Calculations on TaS2 (R-3m) (-2.4% uniaxial strain along [1-100], other dimensions held) with LDA yield a min. optical phonon freq. at Γ (imag. as negative) of 226.7 cm^-1.